When Cs5NaSe3 (P-62m) is calculated with PET-OMAD-S (machine-learned potential), the unit cell volume is 394.3 Å³ and the number of formula units Z is 1.